Calculated properties

crystal, symmetry, functional, average interband ε₂ between 800 and 2500 nm
Ni₂RhSc₃Sn₃, P6̄2m, r2SCAN, 14